formula	symmetry	method	result
PrNi	Cmcm	r²SCANh	cell volume V 177.4 Å³; number of atoms in the cell 8
CsGdCdSe3	Cmcm, No. 63	RPBE	cell volume V (Z = 4) 858.2 Å³; volume per atom 35.76 Å³
sulvanite Cu3NbTe4	-	r²SCAN+rVV10	cell volume V (Z = 1) 212.6 Å³
Fr4USe4	I-42m, No. 121	r²SCAN+rVV10	cell volume V (Z = 2) 822.6 Å³; volume per atom 45.70 Å³
CuAlSiTe4	I-4, No. 82	MACE-MPA-0 (machine-learned potential)	cell volume V (14 atoms) 423.8 Å³
Li3CuAg2At6	P31m, No. 157	HSE06	cell volume V 436.3 Å³; number of formula units Z 1
Y2AlF9	P-3m1, No. 164	r2SCAN	cell volume V (12 atoms) 206.2 Å³
ScCo2Pt	R-3m, No. 166	r2SCAN	cell volume V (hexagonal axes) 528.5 Å³; number of atoms in the cell 36; volume per atom 14.68 Å³